First-principles data

Calculations on ordered TaSe1.5S0.5 (P-6m2) with HSE06 yield a sizes of the largest moments within atomic spheres (Ta) of 0.47 μB. Calculations on AlCrO3 (R-3) with HSE06 yield a sizes of the largest moments within atomic spheres (Cr) of 2.44 μB. Calculations on IrO8P2Rb (R-3) with HSE06 yield a sizes of the largest moments within atomic spheres (Ir) of 0.87 μB. Calculations on F6FePa (Immm) with HSE06 yield a sizes of the largest moments within atomic spheres (Fe) of 3.50 μB and a sizes of the largest moments within atomic spheres (Pa) of 0.80 μB.